Fe5Ni in P4/mmm by DFT (LDA) (remark: not the ground state) -> total magnetic moment per formula unit 12.83 μB